Calculated properties

HSE06 hybrid DFT predicts that Zr<sub>2</sub>La<sub>2</sub>O<sub>7</sub> pyrochlore has a theoretical minimum direct band gap of 5.60 eV and a theoretical fundamental gap including spin–orbit effects of 5.58 eV.